First-principles data

Calculations on Ta2OsIr2NiZn2 (C222) (C222 order) with DFT (PBEsol) (remark: doubtful) yield a total energy with respect to the P-4m2-ordered phase of 3.712 meV/atom.